First-principles data

[PBEsol, quasi-harmonic to first order, at constant pressure, with the electrons' part, if any] NaAgBi2S4 [No. 12]: constant-pressure heat capacity at 300 K calculated with PBEsol = 200.8 J/(mol K)
[PBEsol, quasi-harmonic to first order, at constant pressure, with the electrons' part, if any] rock-salt LaTe [Fm-3m]: constant-pressure heat capacity at 300 K calculated with PBEsol = 50.4 J/(mol K)
[PBEsol, quasi-harmonic to first order, at constant pressure, with the electrons' part, if any] Al2SiCN2 [No. 160]: constant-pressure heat capacity at 300 K calculated with PBEsol = 89.4 J/(mol K)
[PBEsol, quasi-harmonic to first order, at constant pressure, with the electrons' part, if any] Tb2HgTl3 [No. 65]: constant-pressure heat capacity at 300 K calculated with PBEsol = 156.0 J/(mol K)
[PBEsol, quasi-harmonic to first order, at constant pressure, with the electrons' part, if any] Ba3Sr [No. 194]: constant-pressure heat capacity at 300 K calculated with PBEsol = 105.2 J/(mol K)
[PBEsol, quasi-harmonic to first order, at constant pressure] zirconium monosilicide (ZrSi) [No. 225]: constant-pressure heat capacity at 300 K calculated with PBEsol = 44.6 J/(mol K)
[PBEsol, quasi-harmonic to first order, at constant pressure] NaLi2Br3 [P-3m1]: constant-pressure heat capacity at 300 K calculated with PBEsol = 156.6 J/(mol K)
[PBEsol, quasi-harmonic to first order, at constant pressure, with the electrons' part, if any] TbCd [Pm-3m]: constant-pressure heat capacity at 300 K calculated with PBEsol = 51.6 J/(mol K)
[PBEsol, quasi-harmonic to first order, at constant pressure, with the electrons' part, if any] AcC6 [No. 191]: constant-pressure heat capacity at 300 K calculated with PBEsol = 84.7 J/(mol K)
[PBEsol, quasi-harmonic to first order, at constant pressure] B2 ScAg: constant-pressure heat capacity at 300 K calculated with PBEsol = 50.4 J/(mol K)
[PBEsol, quasi-harmonic to first order, at constant pressure] Zr8MoTc [No. 83]: constant-pressure heat capacity at 300 K calculated with PBEsol = 250 J/(mol K)
[PBEsol, quasi-harmonic to first order, at constant pressure] PaTaTc2 [No. 225]: constant-pressure heat capacity at 300 K calculated with PBEsol = 100.0 J/(mol K)